Compound & Symmetry & Theory & Result \\
\hline
BaPtP & No. 14 & r²SCAN+rVV10 & bare plasma frequency ωpl 0.74 eV; rms band velocity at the Fermi level 3.41 ×10⁵ m/s; product of resistivity and mean free path 323 ×10⁻¹⁶ Ω m²; ωp,min 0.25 eV; ħω_p (max) 0.91 eV; best-axis ρλ 212 ×10⁻¹⁶ Ω m² \\
ZrPdSi & No. 11 & DFT (r2SCAN) & bare plasma frequency ωpl 1.85 eV; rms band velocity at the Fermi level 2.66 ×10⁵ m/s; product of resistivity and mean free path 41.7 ×10⁻¹⁶ Ω m²; ωp,min 1.33 eV; ħω_p (max) 2.47 eV; best-axis ρλ 26.1 ×10⁻¹⁶ Ω m² \\
Sr2Pd3Bi5 & Cmc21 & r²SCAN+rVV10 & bare plasma frequency ωpl 2.14 eV; rms band velocity at the Fermi level 3.64 ×10⁵ m/s; product of resistivity and mean free path 42.7 ×10⁻¹⁶ Ω m²; ωp,min 1.56 eV; ħω_p (max) 2.54 eV; best-axis ρλ 32.5 ×10⁻¹⁶ Ω m² \\
Ti3CS & Cmcm & DFT (r2SCAN) & bare plasma frequency ωpl 2.90 eV; rms band velocity at the Fermi level 3.02 ×10⁵ m/s; product of resistivity and mean free path 19.1 ×10⁻¹⁶ Ω m²; ωp,min 2.32 eV; ħω_p (max) 3.29 eV; best-axis ρλ 14.5 ×10⁻¹⁶ Ω m² \\
Ca2Ag12Al5 & No. 166 & DFT (r2SCAN) & bare plasma frequency ωpl 4.06 eV; rms band velocity at the Fermi level 7.08 ×10⁵ m/s; product of resistivity and mean free path 22.5 ×10⁻¹⁶ Ω m²; ωp,min 3.93 eV; ħω_p (max) 4.31 eV; best-axis ρλ 21.0 ×10⁻¹⁶ Ω m² \\
MgPd3In3 & R-3m & DFT (r2SCAN) & bare plasma frequency ωpl 7.08 eV; rms band velocity at the Fermi level 9.79 ×10⁵ m/s; product of resistivity and mean free path 9.95 ×10⁻¹⁶ Ω m²; ωp,min 6.99 eV; ħω_p (max) 7.25 eV; best-axis ρλ 9.39 ×10⁻¹⁶ Ω m² \\
LuIr3B2 & No. 191 & DFT (r2SCAN) & bare plasma frequency ωpl 4.29 eV; rms band velocity at the Fermi level 5.83 ×10⁵ m/s; product of resistivity and mean free path 16.6 ×10⁻¹⁶ Ω m²; ωp,min 3.30 eV; ħω_p (max) 5.79 eV; best-axis ρλ 9.77 ×10⁻¹⁶ Ω m² \\
Ta6FeAl & No. 200 & DFT (r2SCAN) & bare plasma frequency ωpl 3.12 eV; rms band velocity at the Fermi level 2.90 ×10⁵ m/s; product of resistivity and mean free path 15.7 ×10⁻¹⁶ Ω m² \\
Ti3Mn2Ag & No. 123 & DFT (r2SCAN) & bare plasma frequency ωpl 3.48 eV; rms band velocity at the Fermi level 3.56 ×10⁵ m/s; product of resistivity and mean free path 15.3 ×10⁻¹⁶ Ω m²; ωp,min 3.42 eV; ħω_p (max) 3.60 eV; best-axis ρλ 13.3 ×10⁻¹⁶ Ω m² \\
Y2ZrPd9 & No. 123 & DFT (r2SCAN) & bare plasma frequency ωpl 4.11 eV; rms band velocity at the Fermi level 6.72 ×10⁵ m/s; product of resistivity and mean free path 20.9 ×10⁻¹⁶ Ω m²; ωp,min 4.06 eV; ħω_p (max) 4.21 eV; best-axis ρλ 20.3 ×10⁻¹⁶ Ω m² \\
NiAlAs & No. 216 & DFT (r2SCAN) & bare plasma frequency ωpl 3.70 eV; rms band velocity at the Fermi level 6.11 ×10⁵ m/s; product of resistivity and mean free path 23.8 ×10⁻¹⁶ Ω m² \\
Ti2Ir & No. 63 & DFT (r2SCAN) & bare plasma frequency ωpl 3.50 eV; rms band velocity at the Fermi level 3.51 ×10⁵ m/s; product of resistivity and mean free path 14.6 ×10⁻¹⁶ Ω m²; ωp,min 2.54 eV; ħω_p (max) 3.93 eV; best-axis ρλ 11.2 ×10⁻¹⁶ Ω m² \\
MgCu2Zn4 & No. 139 & DFT (r2SCAN) & bare plasma frequency ωpl 7.19 eV; rms band velocity at the Fermi level 9.84 ×10⁵ m/s; product of resistivity and mean free path 9.84 ×10⁻¹⁶ Ω m²; ωp,min 5.96 eV; ħω_p (max) 7.74 eV; best-axis ρλ 8.51 ×10⁻¹⁶ Ω m² \\
VCo3 & No. 221 & DFT (r2SCAN) & bare plasma frequency ωpl 4.15 eV; rms band velocity at the Fermi level 3.32 ×10⁵ m/s; product of resistivity and mean free path 10.9 ×10⁻¹⁶ Ω m²; spin polarization P of the electric current -53 % \\
Sr6In2N & No. 225 & DFT (r2SCAN) & bare plasma frequency ωpl 2.72 eV; rms band velocity at the Fermi level 4.21 ×10⁵ m/s; product of resistivity and mean free path 30.8 ×10⁻¹⁶ Ω m²; spin polarization P of the electric current -45 % \\
YNiGaAl3 & No. 63 & DFT (r2SCAN) & bare plasma frequency ωpl 4.32 eV; rms band velocity at the Fermi level 6.01 ×10⁵ m/s; product of resistivity and mean free path 17.2 ×10⁻¹⁶ Ω m²; ωp,min 2.92 eV; ħω_p (max) 5.17 eV; best-axis ρλ 12.5 ×10⁻¹⁶ Ω m² \\
Ba2Sr3Si7 & P-62m & DFT (r2SCAN) & bare plasma frequency ωpl 2.28 eV; rms band velocity at the Fermi level 4.83 ×10⁵ m/s; product of resistivity and mean free path 47.3 ×10⁻¹⁶ Ω m²; ωp,min 0.79 eV; ħω_p (max) 3.79 eV; best-axis ρλ 17.6 ×10⁻¹⁶ Ω m² \\
NbNi7As2 & No. 139 & DFT (r2SCAN) & bare plasma frequency ωpl 2.76 eV; rms band velocity at the Fermi level 3.00 ×10⁵ m/s; product of resistivity and mean free path 23.2 ×10⁻¹⁶ Ω m²; ωp,min 1.87 eV; ħω_p (max) 3.10 eV; best-axis ρλ 18.0 ×10⁻¹⁶ Ω m² \\
Ti4GeAs7 & No. 6 & DFT (r2SCAN) & bare plasma frequency ωpl 2.48 eV; rms band velocity at the Fermi level 3.94 ×10⁵ m/s; product of resistivity and mean free path 33.2 ×10⁻¹⁶ Ω m²; ωp,min 0.99 eV; ħω_p (max) 3.23 eV; best-axis ρλ 20.2 ×10⁻¹⁶ Ω m² \\
ZrCoNiSi2 & No. 119 & DFT (r2SCAN) & bare plasma frequency ωpl 3.04 eV; rms band velocity at the Fermi level 3.57 ×10⁵ m/s; product of resistivity and mean free path 20.7 ×10⁻¹⁶ Ω m²; ωp,min 2.61 eV; ħω_p (max) 3.23 eV; best-axis ρλ 19.0 ×10⁻¹⁶ Ω m² \\
Sr2InN & No. 11 & r²SCAN+rVV10 & bare plasma frequency ωpl 3.24 eV; rms band velocity at the Fermi level 6.78 ×10⁵ m/s; product of resistivity and mean free path 36.8 ×10⁻¹⁶ Ω m²; ωp,min 0.34 eV; ħω_p (max) 4.40 eV; best-axis ρλ 20.9 ×10⁻¹⁶ Ω m² \\
ZrV5Mo6 & No. 71 & DFT (r2SCAN) & bare plasma frequency ωpl 6.42 eV; rms band velocity at the Fermi level 5.55 ×10⁵ m/s; product of resistivity and mean free path 7.19 ×10⁻¹⁶ Ω m²; ωp,min 5.34 eV; ħω_p (max) 7.41 eV; best-axis ρλ 5.60 ×10⁻¹⁶ Ω m² \\
Ta6RhPd & Pm-3 & DFT (r2SCAN) & bare plasma frequency ωpl 2.73 eV; rms band velocity at the Fermi level 2.68 ×10⁵ m/s; product of resistivity and mean free path 19.9 ×10⁻¹⁶ Ω m² \\
LaSc2Ag2Sn2 & R-3m & DFT (r2SCAN) & bare plasma frequency ωpl 2.52 eV; rms band velocity at the Fermi level 3.22 ×10⁵ m/s; product of resistivity and mean free path 26.5 ×10⁻¹⁶ Ω m²; ωp,min 2.40 eV; ħω_p (max) 2.74 eV; best-axis ρλ 22.4 ×10⁻¹⁶ Ω m² \\